DFT results

CuNi3O4 in I4/mcm, no. 140 / r²SCANh / unit cell volume (32 atoms) 291.8 Å³
HfZrNb2O8 in Cm / GGA-PBEsol (remark: doubtful: this method may have relaxed the cell to another structure than the given one) / unit cell volume (24 atoms) 319.5 Å³
Ti6Sc2O in P-3m1 / LDA / cell volume 143.0 Å³ / number of formula units Z 1
C13H17Br2N5O2Pt in P-1, no. 2 / HSE06+D3(BJ) (remark: doubtful: the cell isn't fully relaxed) / volume of the unit cell (80 atoms) 894.2 Å³
BaMgAu2 in R-3m, no. 166 / GGA-PBEsol / volume of the unit cell (hexagonal axes, 12 atoms) 312.3 Å³
PdAl2Se4 in I-42m, no. 121 / LDA / unit cell volume (Z = 2) 319.0 Å³ / volume per atom 22.79 Å³
ZnHfO3 in R3c / SevenNet-0 (machine-learned potential) / unit cell volume (hexagonal axes, Z = 6) 354.9 Å³
GaSb / r²SCAN+rVV10 / unit-cell volume (Z = 4) 227.4 Å³
MnFeCo6Ga4 in I4/mmm, no. 139 / GGA-PBEsol / unit cell volume (Z = 2) 272.5 Å³ / volume per atom 11.35 Å³
EuPtAl2 in R-3m / HSE06 / unit cell volume (hexagonal axes) 268.0 Å³ / number of atoms in the cell 12 / volume per atom 22.34 Å³
Ca3GdNP2 in Immm, no. 71 / MACE-MPA-0 (machine-learned potential) / cell volume V (14 atoms) 318.3 Å³
Mg6TiO8 in Fm-3m, no. 225 / r²SCAN+U / volume of the unit cell (60 atoms) 599.4 Å³ / volume per atom 9.990 Å³